Computed values

r²SCAN run on Ti3MoC3 in Cmcm finished: 3d-projected electron count per Ti site in the occupied bands = 2.8, occupied Ti 3d band center relative to the Fermi level = -3.09 eV, 4d-projected electron count per Mo site in the occupied bands = 5.0, occupied Mo 4d band center relative to the Fermi level = -2.70 eV, 2p-projected electron count per C site in the occupied bands = 3.3, occupied C 2p band center relative to the Fermi level = -3.63 eV
r2SCAN+U run on Cs2U3MoO12 in R-3m finished: 4d-projected electron count per Mo site in the occupied bands = 3.6, centroid of the occupied Mo 4d PDOS (E_VBM = 0) = -3.98 eV, 2p-projected electron count per O site in the occupied bands = 4.6, centroid of the occupied O 2p PDOS (E_VBM = 0) = -3.53 eV
r²SCAN run on Nb2MoFe in P4/mmm finished: 4d-projected electron count per Nb site in the occupied bands = 4.2, occupied Nb 4d band center relative to the Fermi level = -2.34 eV, 4d-projected electron count per Mo site in the occupied bands = 5.3, occupied Mo 4d band center relative to the Fermi level = -2.22 eV, 3d-projected electron count per Fe site in the occupied bands = 6.7, occupied Fe 3d band center relative to the Fermi level = -2.29 eV
r2SCAN+rVV10 run on C11H15ClN2O3S in P-1 finished: 2p-projected electron count per C site in the occupied bands = 2.8, centroid of the occupied C 2p PDOS (E_VBM = 0) = -4.62 eV, 1s-projected electron count per H site in the occupied bands = 0.7, centroid of the occupied H 1s PDOS (E_VBM = 0) = -5.47 eV, 2p-projected electron count per O site in the occupied bands = 4.8, centroid of the occupied O 2p PDOS (E_VBM = 0) = -3.39 eV
r²SCAN run on Co2PS3 in P2_1 finished: 3d-projected electron count per Co site in the occupied bands = 7.8, occupied Co 3d band center relative to the Fermi level = -2.53 eV, 3p-projected electron count per P site in the occupied bands = 3.4, occupied P 3p band center relative to the Fermi level = -4.58 eV, 3p-projected electron count per S site in the occupied bands = 4.3, occupied S 3p band center relative to the Fermi level = -5.47 eV
r2SCAN+rVV10 run on RbKCdCl4 in I4mm finished: 3p-projected electron count per Cl site in the occupied bands = 5.7, centroid of the occupied Cl 3p PDOS (E_VBM = 0) = -1.12 eV
r2SCAN+rVV10 run on Rb4AuOI in Cmcm finished: 4p-projected electron count per Rb site in the occupied bands = 6.0, centroid of the occupied Rb 4p PDOS (E_VBM = 0) = -11.79 eV, 5d-projected electron count per Au site in the occupied bands = 10, centroid of the occupied Au 5d PDOS (E_VBM = 0) = -3.47 eV, 2p-projected electron count per O site in the occupied bands = 5.4, centroid of the occupied O 2p PDOS (E_VBM = 0) = -0.57 eV
r²SCAN run on Bi2Pd2O7 in Fd-3m finished: 6s-projected electron count per Bi site in the occupied bands = 1.8, centroid of the occupied Bi 6s PDOS (E_VBM = 0) = -8.55 eV, 6p-projected electron count per Bi site in the occupied bands = 1.2, centroid of the occupied Bi 6p PDOS (E_VBM = 0) = -4.31 eV, 4d-projected electron count per Pd site in the occupied bands = 7.9, centroid of the occupied Pd 4d PDOS (E_VBM = 0) = -4.21 eV
r²SCAN run on K2Be2SnF8 in R-3m finished: 2p-projected electron count per F site in the occupied bands = 5.7, centroid of the occupied F 2p PDOS (E_VBM = 0) = -3.13 eV
r²SCAN run on SrAu3Si in I4mm finished: 5d-projected electron count per Au site in the occupied bands = 9.7, occupied Au 5d band center relative to the Fermi level = -4.82 eV, 3p-projected electron count per Si site in the occupied bands = 3.4, occupied Si 3p band center relative to the Fermi level = -3.71 eV
r²SCAN run on Ba12Pt2Au5 in C2/m finished: 5p-projected electron count per Ba site in the occupied bands = 6.0, occupied Ba 5p band center relative to the Fermi level = -14.44 eV, 5d-projected electron count per Pt site in the occupied bands = 9.5, occupied Pt 5d band center relative to the Fermi level = -3.03 eV, 5d-projected electron count per Au site in the occupied bands = 9.8, occupied Au 5d band center relative to the Fermi level = -4.73 eV
r²SCAN run on TiV4W5 in P4/mmm finished: 3d-projected electron count per Ti site in the occupied bands = 2.9, occupied Ti 3d band center relative to the Fermi level = -1.45 eV, 3d-projected electron count per V site in the occupied bands = 3.9, occupied V 3d band center relative to the Fermi level = -1.60 eV, 5d-projected electron count per W site in the occupied bands = 5.1, occupied W 5d band center relative to the Fermi level = -2.10 eV
r2SCAN+rVV10 run on NaZr2AsTe2 in R-3m finished: 4d-projected electron count per Zr site in the occupied bands = 3.1, occupied Zr 4d band center relative to the Fermi level = -3.01 eV, 4s-projected electron count per As site in the occupied bands = 1.5, occupied As 4s band center relative to the Fermi level = -11.98 eV, 4p-projected electron count per As site in the occupied bands = 3.8, occupied As 4p band center relative to the Fermi level = -4.12 eV
r2SCAN+rVV10 run on Pt2Te3Se in C2/m finished: 5d-projected electron count per Pt site in the occupied bands = 8.7, occupied Pt 5d band center relative to the Fermi level = -4.33 eV, 5s-projected electron count per Te site in the occupied bands = 1.9, occupied Te 5s band center relative to the Fermi level = -12.08 eV, 5p-projected electron count per Te site in the occupied bands = 4.1, occupied Te 5p band center relative to the Fermi level = -3.98 eV
r²SCAN run on SrIrAl2 in R3m finished: 5d-projected electron count per Ir site in the occupied bands = 8.4, occupied Ir 5d band center relative to the Fermi level = -2.71 eV, 3p-projected electron count per Al site in the occupied bands = 2.4, occupied Al 3p band center relative to the Fermi level = -3.08 eV
r²SCAN run on Mg4Pd5Sn in P4/mmm finished: 4d-projected electron count per Pd site in the occupied bands = 9.6, occupied Pd 4d band center relative to the Fermi level = -3.23 eV, 5s-projected electron count per Sn site in the occupied bands = 1.4, occupied Sn 5s band center relative to the Fermi level = -7.91 eV, 5p-projected electron count per Sn site in the occupied bands = 2.8, occupied Sn 5p band center relative to the Fermi level = -4.06 eV
r2SCAN+U run on LaCrO3 in Pm-3m finished: 5d-projected electron count per La site in the occupied bands = 1.1, centroid of the occupied La 5d PDOS (E_VBM = 0) = -3.90 eV, 4f-projected electron count per La site in the occupied bands = 0.2, centroid of the occupied La 4f PDOS (E_VBM = 0) = -2.79 eV, 3d-projected electron count per Cr site in the occupied bands = 4.1, centroid of the occupied Cr 3d PDOS (E_VBM = 0) = -2.56 eV
r²SCAN run on LaAu2Ga2 in I4/mmm finished: 4s-projected electron count per Ga site in the occupied bands = 1.2, occupied Ga 4s band center relative to the Fermi level = -6.78 eV, 4p-projected electron count per Ga site in the occupied bands = 2.4, occupied Ga 4p band center relative to the Fermi level = -2.95 eV
r2SCAN+rVV10 run on Ag2ZnBr2Cl2 in Pmn2_1 finished: 4d-projected electron count per Ag site in the occupied bands = 9.9, centroid of the occupied Ag 4d PDOS (E_VBM = 0) = -1.89 eV, 3d-projected electron count per Zn site in the occupied bands = 10, centroid of the occupied Zn 3d PDOS (E_VBM = 0) = -5.92 eV, 4p-projected electron count per Br site in the occupied bands = 5.6, centroid of the occupied Br 4p PDOS (E_VBM = 0) = -2.20 eV
r2SCAN+rVV10 run on C12H12Cl4N2Pt in P-1 finished: 2p-projected electron count per N site in the occupied bands = 3.0, centroid of the occupied N 2p PDOS (E_VBM = 0) = -7.24 eV, 1s-projected electron count per H site in the occupied bands = 0.6, centroid of the occupied H 1s PDOS (E_VBM = 0) = -7.00 eV, 5d-projected electron count per Pt site in the occupied bands = 8.6, centroid of the occupied Pt 5d PDOS (E_VBM = 0) = -1.44 eV
r²SCAN run on La3Al2Ge2 in Immm finished: 5d-projected electron count per La site in the occupied bands = 2.2, occupied La 5d band center relative to the Fermi level = -1.63 eV, 4f-projected electron count per La site in the occupied bands = 0.1, occupied La 4f band center relative to the Fermi level = -1.52 eV, 3p-projected electron count per Al site in the occupied bands = 2.1, occupied Al 3p band center relative to the Fermi level = -2.64 eV
r²SCAN run on BaAu2Zn2In in P-3m1 finished: 5s-projected electron count per In site in the occupied bands = 1.6, occupied In 5s band center relative to the Fermi level = -5.60 eV, 5p-projected electron count per In site in the occupied bands = 2.9, occupied In 5p band center relative to the Fermi level = -3.46 eV
r2SCAN+U run on Li2CuPtO4 in P2/m finished: 3d-projected electron count per Cu site in the occupied bands = 9.2, centroid of the occupied Cu 3d PDOS (E_VBM = 0) = -3.75 eV, 5d-projected electron count per Pt site in the occupied bands = 7.7, centroid of the occupied Pt 5d PDOS (E_VBM = 0) = -4.09 eV, 2p-projected electron count per O site in the occupied bands = 5.1, centroid of the occupied O 2p PDOS (E_VBM = 0) = -3.81 eV
r2SCAN+U run on MgGaTiO4 in P4_122 finished: 4s-projected electron count per Ga site in the occupied bands = 0.5, centroid of the occupied Ga 4s PDOS (E_VBM = 0) = -8.15 eV, 4p-projected electron count per Ga site in the occupied bands = 0.8, centroid of the occupied Ga 4p PDOS (E_VBM = 0) = -6.20 eV, 3d-projected electron count per Ti site in the occupied bands = 2.1, centroid of the occupied Ti 3d PDOS (E_VBM = 0) = -3.44 eV